Simulation summary

formula & space group & theory & remark & result \\
\hline
Y2Cu3Zn2 & #12 & r2SCAN meta-GGA & - & E_above_hull 60 meV/atom; cohesive energy 3.53 eV atom⁻¹; Fermi-level density of states 0.74 per eV per atom; unenhanced Sommerfeld coefficient γ 12.18 mJ/(mol K²); ρ 6.74 g cm⁻³ \\
Sc4CoZn3 & #123 & r2SCAN meta-GGA & - & E_above_hull 3 meV/atom; cohesive energy 3.55 eV atom⁻¹; Fermi-level density of states 0.59 per eV per atom; unenhanced Sommerfeld coefficient γ 11.20 mJ/(mol K²); ρ 5.08 g cm⁻³ \\
TlAg3Br6Cl2 & #12 & r2SCAN+rVV10 & - & E_above_hull 35 meV/atom; cohesive energy 2.42 eV atom⁻¹; Fermi-level density of states 0.73 per eV per atom; unenhanced Sommerfeld coefficient γ 20.6 mJ/(mol K²); ρ 5.56 g cm⁻³; formation enthalpy with spin-orbit coupling -0.464 eV atom⁻¹ \\
Pd4Ag3Au2 & #12 & r2SCAN meta-GGA & - & E_above_hull 12 meV/atom; cohesive energy 3.63 eV atom⁻¹; Fermi-level density of states 0.33 per eV per atom; unenhanced Sommerfeld coefficient γ 6.93 mJ/(mol K²); ρ 13.02 g cm⁻³; formation enthalpy with spin-orbit coupling -0.095 eV atom⁻¹ \\
Ga5Sn4 & #139 & r2SCAN meta-GGA & - & E_above_hull 216 meV/atom; cohesive energy 2.81 eV atom⁻¹; Fermi-level density of states 0.40 per eV per atom; unenhanced Sommerfeld coefficient γ 8.55 mJ/(mol K²); ρ 6.80 g cm⁻³; formation enthalpy with spin-orbit coupling 0.219 eV atom⁻¹ \\
Sc5Sn2Si2 & #64 & r2SCAN meta-GGA & - & E_above_hull 21 meV/atom; cohesive energy 4.78 eV atom⁻¹; Fermi-level density of states 0.35 per eV per atom; unenhanced Sommerfeld coefficient γ 7.56 mJ/(mol K²); ρ 4.46 g cm⁻³; formation enthalpy with spin-orbit coupling -0.782 eV atom⁻¹ \\
LaY2Zn4Si4 & #71 & r2SCAN meta-GGA & - & E_above_hull 35 meV/atom; cohesive energy 3.93 eV atom⁻¹; Fermi-level density of states 0.27 per eV per atom; unenhanced Sommerfeld coefficient γ 7.0 mJ/(mol K²); ρ 5.46 g cm⁻³ \\
TbIrSi3 & #107 & r2SCAN meta-GGA & 4f levels left out & E_above_hull 0.0 meV/atom; Fermi-level density of states 0.25 per eV per atom; unenhanced Sommerfeld coefficient γ 2.95 mJ/(mol K²); ρ 8.48 g cm⁻³; formation enthalpy with spin-orbit coupling -0.837 eV atom⁻¹ \\
SrCaInGa & #216 & r2SCAN meta-GGA & - & E_above_hull 80 meV/atom; cohesive energy 2.75 eV atom⁻¹; Fermi-level density of states 0.47 per eV per atom; unenhanced Sommerfeld coefficient γ 4.44 mJ/(mol K²); ρ 4.48 g cm⁻³ \\
WNi3Pd2 & #65 & r2SCAN meta-GGA & - & E_above_hull 87 meV/atom; cohesive energy 5.01 eV atom⁻¹; Fermi-level density of states 0.55 per eV per atom; unenhanced Sommerfeld coefficient γ 7.80 mJ/(mol K²); ρ 12.41 g cm⁻³; formation enthalpy with spin-orbit coupling 0.012 eV atom⁻¹ \\
NbMnFeGe & #216 & r2SCAN meta-GGA & - & E_above_hull 267 meV/atom; cohesive energy 4.61 eV atom⁻¹; Fermi-level density of states 0.38 per eV per atom; unenhanced Sommerfeld coefficient γ 3.56 mJ/(mol K²); ρ 8.40 g cm⁻³ \\
La3ThN4 & #65 & r2SCAN meta-GGA & - & E_above_hull 7 meV/atom; cohesive energy 6.24 eV atom⁻¹; Fermi-level density of states 0.20 per eV per atom; unenhanced Sommerfeld coefficient γ 3.84 mJ/(mol K²); ρ 8.02 g cm⁻³; formation enthalpy with spin-orbit coupling -1.629 eV atom⁻¹ \\
ZrNb2Al & P4/mmm & r2SCAN meta-GGA & - & E_above_hull 95 meV/atom; cohesive energy 5.73 eV atom⁻¹; Fermi-level density of states 0.97 per eV per atom; unenhanced Sommerfeld coefficient γ 9.16 mJ/(mol K²); ρ 6.78 g cm⁻³ \\
Cu2AuZn5 & #69 & r2SCAN meta-GGA & - & E_above_hull 41 meV/atom; cohesive energy 2.43 eV atom⁻¹; Fermi-level density of states 0.22 per eV per atom; unenhanced Sommerfeld coefficient γ 4.24 mJ/(mol K²); ρ 9.90 g cm⁻³; formation enthalpy with spin-orbit coupling -0.117 eV atom⁻¹ \\
BaYNiS3 & Cmcm & r2SCAN meta-GGA & - & E_above_hull 36 meV/atom; cohesive energy 5.19 eV atom⁻¹; Fermi-level density of states 0.21 per eV per atom; unenhanced Sommerfeld coefficient γ 3.06 mJ/(mol K²); ρ 4.60 g cm⁻³ \\
Hf3Ga3Al & #63 & r2SCAN meta-GGA & - & E_above_hull 22 meV/atom; cohesive energy 5.01 eV atom⁻¹; Fermi-level density of states 0.45 per eV per atom; unenhanced Sommerfeld coefficient γ 7.42 mJ/(mol K²); ρ 10.21 g cm⁻³; formation enthalpy with spin-orbit coupling -0.556 eV atom⁻¹ \\
CaPtAl4 & #63 & r2SCAN meta-GGA & - & E_above_hull 71 meV/atom; cohesive energy 4.35 eV atom⁻¹; Fermi-level density of states 0.28 per eV per atom; unenhanced Sommerfeld coefficient γ 4.02 mJ/(mol K²); ρ 5.08 g cm⁻³; formation enthalpy with spin-orbit coupling -0.662 eV atom⁻¹ \\
Y3Ag2In4 & #12 & r2SCAN meta-GGA & - & E_above_hull 14 meV/atom; cohesive energy 3.61 eV atom⁻¹; Fermi-level density of states 0.50 per eV per atom; unenhanced Sommerfeld coefficient γ 10.62 mJ/(mol K²); ρ 7.18 g cm⁻³ \\
Zr2Co2Ga & #71 & r2SCAN meta-GGA & - & E_above_hull 52 meV/atom; cohesive energy 5.13 eV atom⁻¹; Fermi-level density of states 0.67 per eV per atom; unenhanced Sommerfeld coefficient γ 7.85 mJ/(mol K²); ρ 7.69 g cm⁻³ \\
TaAuAl2 & P4/mmm & r2SCAN meta-GGA & - & E_above_hull 99 meV/atom; cohesive energy 4.97 eV atom⁻¹; Fermi-level density of states 0.32 per eV per atom; unenhanced Sommerfeld coefficient γ 3.00 mJ/(mol K²); ρ 11.19 g cm⁻³; formation enthalpy with spin-orbit coupling -0.345 eV atom⁻¹ \\
EuRhGe3 & #107 & r2SCAN meta-GGA & - & E_above_hull 0.0 meV/atom; cohesive energy 4.52 eV atom⁻¹; Fermi-level density of states 0.48 per eV per atom; unenhanced Sommerfeld coefficient γ 5.60 mJ/(mol K²); ρ 8.04 g cm⁻³ \\
ScMgIrCu & #216 & r2SCAN meta-GGA & - & E_above_hull 94 meV/atom; cohesive energy 4.71 eV atom⁻¹; Fermi-level density of states 0.52 per eV per atom; unenhanced Sommerfeld coefficient γ 4.88 mJ/(mol K²); ρ 8.52 g cm⁻³; formation enthalpy with spin-orbit coupling -0.509 eV atom⁻¹ \\
RbCu4Br7 & Pmn21 & r2SCAN+rVV10 & - & E_above_hull 10 meV/atom; cohesive energy 2.98 eV atom⁻¹; Fermi-level density of states 0.49 per eV per atom; unenhanced Sommerfeld coefficient γ 13.9 mJ/(mol K²); ρ 4.64 g cm⁻³ \\
La2Ag3AuZn4 & P-4m2 & r2SCAN meta-GGA & - & E_above_hull 63 meV/atom; cohesive energy 2.91 eV atom⁻¹; Fermi-level density of states 0.78 per eV per atom; unenhanced Sommerfeld coefficient γ 18.3 mJ/(mol K²); ρ 8.42 g cm⁻³; formation enthalpy with spin-orbit coupling -0.340 eV atom⁻¹ \\